Calculated properties

NdMnO3 in Pnma by r2SCAN → unit cell volume 235.6 Å³, number of formula units Z 4, volume per atom 11.78 Å³
Cu3SbSe4 in I-42m by AM05 → cell volume 363.8 Å³, number of formula units Z 2, volume per atom 22.74 Å³
AgCu₅Pb₂ in Amm2 by PBEsol → volume of the unit cell 253.1 Å³, number of atoms in the cell 16
CaO₆SnSrZr in F4̄3m by PBEsol → unit cell volume (Z = 4) 542.7 Å³, volume per atom 13.57 Å³